Simulation summary

r2SCAN predicts that intermetallic Y<sub>3</sub>PdZn<sub>8</sub> [R3m] has a states at the Fermi level of 0.43 per eV per atom.